Calculated properties

We ran HSE on ordered ZnSe0.125Te0.875 [P3m1] ((10-10) plane strained biaxially by -2%) and found that its lowest optical phonon frequency at Γ (imaginary shown as negative) is 20.45 cm⁻¹. When Sr2Na [I4/mmm] is calculated with r²SCAN, the worst-axis ρ0λ is 22.8 ×10⁻¹⁶ Ω m². When Al2InLa8 [Immm] is calculated with r²SCAN, the magnitude of CQ(Al) is 4.48 MHz and the highest ν_NQR(Al) is 1.30 MHz. We ran r²SCAN on AuTa8 [I4/mmm] and found that its Fermi-level DOS projected onto Ta 5d orbitals (per eV per Ta atom) is 0.60 and its Fermi-level DOS projected onto Au 5d orbitals (per eV per Au atom) is 0.10. Experiment gives GaCuTe2 (I-42d) a thermal conductivity of 0.064 W/(cm K) (chalcopyrite). When chalcopyrite GaCuTe2 (temperature: 300) is calculated with r²SCAN, the phonon thermal conductivity along the c axis at 300 K from r2SCAN Boltzmann transport calculations is 11.77 W m⁻¹ K⁻¹. When neutral V_Sc in CoIrSc2 [Fm-3m] (supercell size: 32 atoms) is calculated with r²SCAN (remark: doubtful), the total spin magnetic moment of the cell is 4.698 μB. We ran r2SCAN+rVV10 on R-3c Al6Ge5(10-11) on R-3 CaSnF6(01-12) and found that its smallest cross-interface atomic separation is 1.74 Å and its interface dipole Δ is 0.525 eV. We ran r2SCAN+U on VOF2 [P1] and found that its absolute difference between majority- and minority-spin VBM energies is 1.59 eV and its onset of opposite-spin states above the bottom of the conduction band is 0.33 eV. When cubic lanthanum aluminate (110) (distorted by relaxation)/bcc molybdenum (110) is calculated with r2SCAN+rVV10 (remark: this method missed its lab check), the cross-plane DC dielectric constant of the film is 27.5. When AlFe4Hf5 [P4/mmm] is calculated with LDA, the electronic density of states near the Fermi level (within about 0.2 eV) is 0.618 states/eV per atom, the Hill shear modulus is 60.26 GPa, the Young's modulus E in the Hill approximation is 162.1 GPa, the stiffness matrix element C11 is 291.2 GPa, the stiffness matrix element C12 is 91.58 GPa and the stiffness matrix element C13 is 151.8 GPa. We ran HSE on Ag_i in amorphous Ga2O3 (averaged over sites) (remark: this method failed its lab check; a learned potential made the glass; only 1 of 6 sites gave a value) and found that its transition level ε(+1/0) measured from the VBM is 3.95 eV, its donor ionization energy (+1/0) is -0.16 eV, its acceptor ionization energy (0/-1) is 2.74 eV and its transition level ε(0/-1) measured down from the CBM is 1.05 eV. When AlSrSi2 [P-3m1] is calculated with r²SCAN, the ε2 at 0.5 eV excluding the intraband (Drude) term is 2.7, the ε2 at 0.75 eV excluding the intraband (Drude) term is 3.2, the ε2 at 1 eV excluding the intraband (Drude) term is 6.0, the ε2 at 1.25 eV excluding the intraband (Drude) term is 7.8, the ε2 at 1.5 eV excluding the intraband (Drude) term is 7.8 and the ε2 at 2 eV excluding the intraband (Drude) term is 10.